First-principles data

Crystal & Theory & Remark & Static dielectric constant \\
\hline
AlBaOxNy glass (Al:Ba = 62:38, O:N = 65:35) & DFT-r2SCAN & a learned potential made the glass & 12.115 \\
In0.66Al0.2Zn0.14O1.43 glass & DFT-r2SCAN & a learned potential made the glass & 14.727 \\